DFT results

| compound | symmetry | method | result |
|---|---|---|---|
| Sr3C | Cmme | DFT-r2SCAN | unit cell volume 592.1 Å³; number of formula units Z 4 |
| InGaPSb | #160 | OFR2 | unit cell volume (hexagonal axes) 646.8 Å³; number of atoms in the cell 24 |